According to r2SCAN+D4, La2O3 in R-3c has a unit cell volume (hexagonal axes) of 524.1 Å³, a number of formula units Z of 6 and a volume per atom of 17.47 Å³.

According to CHGNet 0.3.0+D3(BJ) (machine-learned potential), alpha-PbO2-type GeO2 has a unit cell volume (12 atoms) of 112.4 Å³.

According to DFT-HSE06, YVO4 in P2/c has a unit cell volume (Z = 2) of 139.7 Å³ and a volume per atom of 11.64 Å³.

At the AM05 level, TaRu3Co2 in No. 187 shows a unit cell volume of 78.10 Å³ and a number of atoms in the cell of 6.

At the DFT-PBE level, SnSi7 in No. 146 shows a unit cell volume (hexagonal axes) of 477.9 Å³ and a number of formula units Z of 3.

At the DFT-r2SCAN level, Li2NiZrO4 in I-4m2 shows a unit cell volume (Z = 2) of 152.5 Å³ and a volume per atom of 9.530 Å³.

According to DFT-PBE, InSb2S4Cl in No. 12 has a unit cell volume of 832.0 Å³, a number of atoms in the cell of 32 and a volume per atom of 26.00 Å³.

According to DFT-r2SCAN, Zr36TiAl17C18 in P-6m2 has a unit cell volume (Z = 1) of 1252 Å³.

At the r2SCAN+U level, CoO in P42/mnm shows a unit cell volume (Z = 4) of 100.2 Å³.

According to DFT-HSE06, CuInSi2As4 in P-42m has a unit cell volume (Z = 1) of 179.3 Å³.

At the r2SCAN+SOC level, MoSiC2 in No. 160 shows a unit cell volume (hexagonal axes) of 139.3 Å³ and a number of formula units Z of 3.

At the r2SCAN+rVV10 level, CsCrF6 in No. 148 shows a unit cell volume (hexagonal axes, Z = 3) of 380.6 Å³ and a volume per atom of 15.86 Å³.

At the r2SCAN+SOC level, MgAgSn in No. 216 shows a unit cell volume of 271.6 Å³ and a number of formula units Z of 4.

According to PET-OMAD-S (machine-learned potential), HfMoN2 in No. 187 has a unit cell volume of 49.41 Å³ and a number of atoms in the cell of 4.

At the PBEsol+D3(BJ) level, CdAs2 in I4122 shows a unit cell volume of 282.2 Å³ and a number of atoms in the cell of 12.

According to BEEF-vdW, MgCd4Te3S2 in No. 8 has a unit cell volume of 641.2 Å³ and a number of formula units Z of 2.

At the DFT-PBE level, Hf3V2Ga3 in No. 193 shows a unit cell volume of 275.5 Å³, a number of atoms in the cell of 16 and a volume per atom of 17.22 Å³.

At the DFT-r2SCAN level, LiNi2Si in No. 225 shows a unit cell volume (16 atoms) of 165.1 Å³.

At the rVV10 level, InB3N4 in No. 38 shows a unit cell volume of 376.2 Å³, a number of atoms in the cell of 32 and a volume per atom of 11.76 Å³.

According to DFT-r2SCAN, Cd2SSe in No. 123 has a unit cell volume (4 atoms) of 86.87 Å³.

At the DFT-r2SCAN level, CaBeNbN3 in No. 11 shows a unit cell volume of 138.0 Å³ and a number of atoms in the cell of 12.

According to r2SCAN+rVV10, TiNiIn in P63/mmc has a unit cell volume (6 atoms) of 92.68 Å³ and a volume per atom of 15.45 Å³.

At the MACE-MPA-0 (machine-learned potential) level, Zr3CuZn2 in No. 99 shows a unit cell volume (6 atoms) of 110.0 Å³.

At the DFT-r2SCAN level, BaGaGe in No. 194 shows a unit cell volume (12 atoms) of 334.7 Å³ and a volume per atom of 27.89 Å³.